DFT results

Th2CN (R-3m), (10-17) surface | r2SCAN+rVV10 | E_vac − EF: 2.37 eV
K3(B12H12)Br (R-3m) | DFT-r2SCAN | convex hull distance ΔE_hull: 4 meV/atom | energy of cohesion: 4.31 eV atom⁻¹ | density ρ: 1.77 g/cm³
Sr3Ca3HfO8 (C2/m), under uniaxial strain of -2% in the [001] direction | DFT-r2SCAN | energy difference ΔE with respect to the unstrained lattice: 3.386 meV/atom | σ (uniaxial, tension positive): -3.253 GPa
Si2GeSn (R3m), +2.4% equibiaxial strain in (0001) | DFT-r2SCAN (remark: doubtful: the gap is so narrow that the bands may be crossed or inverted) | theoretical smallest valence-to-conduction band gap at the same k-point: 0.041 eV
SrAs2 (Pnma) | r2SCAN+rVV10 | reflectance at a wavelength of 450 nm: 36 % | reflectance at a wavelength of 550 nm: 35 % | reflectance at a wavelength of 633 nm: 33 % | reflectance at a wavelength of 650 nm: 33 %
YThH4 (P4/mmm), spin-orbit: if heavy | Ziman's formula (on r2SCAN's electron-phonon coupling, with PBEsol's spin-orbit correction) | phonon-limited TCR at room temperature (r2SCAN, including any SOC correction): 0.418 % per K
LaPN2 (C2/c) | DFT-HSE06 | formation energy per atom: -1.04 eV atom⁻¹
Be15Tl2Ge15P32 (P-4) | r2SCANh | theoretical electronic band gap Eg with SOC included: 1.48 eV | density ρ: 3.80 g/cm³ | formation energy with respect to competing phases: 36 meV/atom
Al2SnO4 (Ama2) | DFT-r2SCAN | volume per atom: 14.1 Å³ per atom
Ag2InBS4 (I-4) | DFT-HSE06 | formation energy per atom: -0.44 eV atom⁻¹
Fe3(BO3)2 (Pnnm), evaluated at temperature T = 300 K | r2SCAN+U | median heat-carrier MFP: 18 nm | v_median of heat-carrying phonons: 3.4 km/s | median heat-carrier lifetime: 5.0 ps
YHfNi2Si2 (P-6m2) | DFT-r2SCAN | magnetic moment per atom: 0.00 μ_B/atom
Sr3Al2Sb4 (C2/c) | r2SCAN+rVV10 | convex hull distance ΔE_hull: 0.0 meV/atom | energy of cohesion: 3.62 eV atom⁻¹ | density ρ: 4.58 g/cm³ | formation energy E_f calculated with spin–orbit coupling (SOC): -0.893 eV atom⁻¹
SrGeTeO6 (P312), (11-22) surface, ending in O over 2 O, from the bulk band edges | DFT-HSE06 | VBM depth below vacuum: 8.53 eV
B2 RuAl, +1.5% equibiaxial strain in (110) | DFT (LDA) | lowest zone-centre optic mode frequency (negative when imaginary): 295.1 1/cm
corundum (Al2O3), carbon–zirconium defect pair (C_Al–Zr_Al) | DFT-HSE06 (remark: C_Al–Zr_Al(0) has rearranged away from the named sites) | E(0/2+) - E_VBM: 4.20 eV | E_CBM - E(0/2+): 3.90 eV
NaAuThSe3 (Cmcm) | r2SCAN+rVV10 | average Bader volume of Na: 10.5 Å3 | average Bader volume of Au: 24.1 Å3 | average Bader volume of Th: 21.2 Å3 | average Bader volume of Se: 32.7 Å3
K2NbCl2Br4 (C2/m), (110) surface, 11.7 Å film | DFT-PBEsol | E_vac − EF: 4.25 eV
cubic BaFeO3 (Pm-3m), +2.4% uniaxial strain along [001], other dimensions held | DFT-HSE06 | theoretical VBM–CBM gap: 0.00 eV
Li4MnNp3Se8 (R-3m), recoil-free γ-ray resonance absorption by neptunium-237 | DFT-r2SCAN | chemical isomer shift of neptunium with respect to NpAl2: 13 mm/s
sillenite Bi12GeO20 | r2SCAN shifted to the HSE06 gap | long-wavelength index of refraction: 2.32 | ε_inf: 5.39 | index of refraction at 589 nm: 2.42 | Abbe number: 19 | absorption threshold for vertical transitions at α = 1 μm⁻¹: 3.98 eV | theoretical blueshift of the absorption onset from the bandgap: 0.36 eV [measured: refractive index 2.6 (single crystal, at 633 nm)]
Li2B4O7 (I4_1cd), mobile holes (h⁺) | HSE06 with spin–orbit coupling (remark: The holes are so heavy that they may hop rather than move in bands, which the calculation assumes) | maximum power factor divided by relaxation time at room temperature: 9.1 ×10¹⁰ W/(m K² s) | maximum power factor divided by relaxation time at 600 K: 7.4 ×10¹⁰ W/(m K² s) | maximum power factor divided by relaxation time at 900 K: 6.0 ×10¹⁰ W/(m K² s)
BaZnO2 (P3_121), native oxygen interstitial | r2SCAN with HSE06 band edges | unpaired-electron count n_unp at a net charge of 0: 0.00 | unpaired-electron count n_unp at a net charge of -1: 1 | unpaired-electron count n_unp at a net charge of -2: 0.00
MgO2 (Pa-3), -1.5% biaxial strain parallel to (001), zero out-of-plane strain | DFT-r2SCAN | lowest zone-centre optic mode frequency (negative when imaginary): 224.5 1/cm | average electronic part of the relative permittivity: 2.854 | orientationally averaged refractive index in the long-wavelength limit: 1.690